DFT results

Task: estimate the r2SCAN result for Li6Sr3Ta2O11 (lithium strontium tantalum oxide) (Pmma, #51).
Answer: magnetic moment 0.00 μB per formula unit

Q: What does HSEsol give for Mn2Sb2Te5 (P-3m1, #164) (remark: other calculations of this phase find no net moment)?
A: The magnetic moment is 10.00 μB per formula unit.

Q: What does r2SCAN+rVV10 give for BaCu4Al8 (I4/mmm)?
A: The magnetic moment is 0.00 μB per formula unit.

Task: estimate the PBE+U result for HgNi2O4 (mercury nickel oxide) (Fd-3m, #227) (remark: another spin order may be lower).
Answer: magnetic moment 2.00 μB per formula unit

Task: estimate the r2SCAN result for Ti4Ni4Si7 (I4/mmm).
Answer: magnetic moment 0.00 μB per formula unit

Task: estimate the r2SCAN result for rock-salt CaO (Fm-3m).
Answer: magnetic moment 0.00 μB per formula unit

Q: What does r2SCAN give for SrCuFeB2 (strontium copper iron boride) (I-4m2, #119) (remark: another spin order may be lower)?
A: The magnetic moment is 0.9 μB per formula unit.

Q: What does PBE give for the U-Pt-Hg compound UPt4Hg (F-43m, #216)?
A: The magnetic moment is 0.00 μB per formula unit.

Q: What does r2SCAN+D4 give for P2S2 (P2_1/m, #11)?
A: The magnetic moment is 0.00 μB per formula unit.

Task: estimate the r2SCAN result for CaMg(TeO3)2 (P2_1/c, #14).
Answer: magnetic moment 0.00 μB per formula unit

Task: estimate the PBEsol result for Na3Cr3GeO8 (P2/m, #10) (remark: another spin order may be lower).
Answer: magnetic moment 3.0 μB per formula unit

Q: What does r2SCAN+U give for CuMg2O3 (copper magnesium oxide) (Immm, #71)?
A: The magnetic moment is 0.00 μB per formula unit.

Task: estimate the HSE06+D3 result for Ba3Cu2O6 (barium copper oxide) (Cmmm, #65).
Answer: magnetic moment 0.00 μB per formula unit

Task: estimate the PBEsol result for CsTiSe2 (C2/c) (remark: other calculations of this phase find no net moment).
Answer: magnetic moment 1.0 μB per formula unit

Task: estimate the r2SCAN result for V15Pt (Pm-3m).
Answer: magnetic moment 0.00 μB per formula unit

Q: What does PBEsol give for rutile vanadium(IV) oxide (P4_2/mnm, #136)?
A: The magnetic moment is 1.0 μB per formula unit.

Task: estimate the r2SCAN+U result for Ba2NiTaO6 (Fm-3m).
Answer: magnetic moment 1.0 μB per formula unit

Q: What does r2SCAN+U give for CoAl(BO3)2 (R-3)?
A: The magnetic moment is 0.00 μB per formula unit.

Task: estimate the r2SCAN result for LiHfPtAl (F-43m).
Answer: magnetic moment 0.00 μB per formula unit

Task: estimate the r2SCAN+U result for Cr4RhSn3(PO4)8 (Cm, #8) (remark: the magnetic order is undecided).
Answer: magnetic moment 13.00 μB per formula unit

Task: estimate the MS0 result for CsMnFeO6 (cesium manganese iron oxide) (P-31m, #162) (remark: not the ground state).
Answer: magnetic moment 4.04 μB per formula unit

Task: estimate the r2SCAN result for RbBa4F10 (rubidium barium fluoride) (I4/mmm, #139).
Answer: magnetic moment 0.00 μB per formula unit

Q: What does r2SCAN+rVV10 give for BaLaBiBeS5 (P2_12_12_1, #19)?
A: The magnetic moment is 0.00 μB per formula unit.

Q: What does r2SCAN give for the Pt-Au-Al compound Pt2AuAl (Pmma, #51)?
A: The magnetic moment is 0.00 μB per formula unit.

Task: estimate the r2SCAN result for K3PaNp2O9 (P-3m1).
Answer: magnetic moment 0.00 μB per formula unit

Q: What does r2SCAN give for MgZrNb2N4 (magnesium zirconium niobium nitride) (Pnnm, #58)?
A: The magnetic moment is 0.00 μB per formula unit.

Q: What does r2SCAN+rVV10 give for Tl3Ac2NpS6 (thallium actinium neptunium sulfide) (C2/m, #12)?
A: The magnetic moment is 0.00 μB per formula unit.

Q: What does r2SCAN+D4 give for (C6H8N2)(I2) (C2/m)?
A: The magnetic moment is 0.00 μB per formula unit.

Q: What does r2SCAN+D4 give for AgBi3 (Imm2)?
A: The magnetic moment is 0.00 μB per formula unit.

Task: estimate the r2SCAN+rVV10 result for Cs3NpBr6 (cesium neptunium bromide) (P2_1/c, #14).
Answer: magnetic moment 4.0 μB per formula unit

Task: estimate the vdW-DF2 result for the Ru-Pd-Pt compound RuPd7Pt (Imm2, #44) (remark: doubtful; another spin order may be lower).
Answer: magnetic moment 4.78 μB per formula unit

Task: estimate the r2SCAN result for Lu2TiNbO7 (lutetium titanium niobium oxide) (Cm, #8) (remark: another spin order may be lower).
Answer: magnetic moment 1.00 μB per formula unit